First-principles data

compound  space group  case  functional  remark  net magnetic moment [μB/atom]
Rb3Sr2UTe6  C2/m  -  r²SCAN+rVV10  -  0.0
Gd₂YIrAu₂In₃  Amm2  -  r²SCAN  -  0.0
V6GaP  Pm-3  -  r²SCAN  -  0.1
RbTlCuBr₄  P1̄  -  r²SCAN+rVV10  -  0.0
MgCo₄Ga₅  P4/mmm  -  r²SCAN  -  0.0
WNi₁₄Al  P4/mmm  -  r²SCAN  -  0.4
TaFe₂Cu₃  P6/mmm  -  PBEsol  -  0.0
YB  R3̄m  -  r²SCAN+D4  -  0.0
BeInAl₂AsSe₃S  P1  -  r²SCAN  -  0.0
FeNi5  P4/mmm  -  WC  -  1.0
SmScSi  I4/mmm  (100) biaxial strain, ε = +2.4%  PBEsol  -  2.0
K₃Ca₂PdO₆  C2/m  -  r²SCAN  -  0.1
Ti₆VAl₅  P2/m  -  r²SCAN  -  0.0
K₂Pt(CN)₆  P3̄1m  -  r²SCAN+rVV10  -  0.0
Ba2CuTi2F14  C2/c  -  r²SCAN+U  -  0.1
PdSiO2  P63/mmc  -  r²SCAN  the magnetic order is undecided  0.1
Ca₂IrO₄  Cmmm  -  r²SCAN  -  0.0
Sr₂Cu₂Cr₂TeS₅  Pm  -  LDA  -  0.5
Ba₃Y₂Cu₂PtO₁₀  C2/m  -  r²SCAN  -  0.0
CeHBr₂  P6₃/mmc  -  r²SCAN+rVV10  -  0.0
Zr₂Fe₂GeSi  Pmc2₁  -  r²SCAN  -  0.7
Hg₄SiO₄  P4̄2₁c  -  r²SCAN+rVV10  -  0.0
ZnGa3ON3  R3m  -  r²SCAN  -  0.0
Ag3Au6Zn  P21/m  -  r²SCAN  -  0.0
Mn₄Ni₁₅Al  P4/mmm  -  r²SCAN  -  1.1
NiSi₂S₅  Pmma  -  r²SCAN+rVV10  -  0.0
β-NaFeO2-type ZnGeN₂  -  -  r²SCAN+D4  -  0.0
In3AlBi4  P-43m  -  PBEsol  -  0.0
TaFe₄Zn  F4̄3m  -  TPSS  -  1.0
Ca₂MgRhO₆  R3̄  (0001) biaxial strain, ε = -3.6%  PBEsol  not the ground state  0.0
Rb2K4Co2O5  P42/mnm  -  r²SCAN+U  -  0.0
KCrMo2O8  P-3m1  -  r²SCAN+U  -  0.0